Simulation summary

| compound | symmetry | case | theory | surface ionisation energy I at the semilocal level [eV] | CBM depth below vacuum (semi-local functional) [eV] |
|---|---|---|---|---|---|
| Ca3Al2P4 | C2/c, No. 15 | (1 0 -1) surface plane, atoms: as cut | r²SCAN+rVV10 | 3.75 | 2.25 |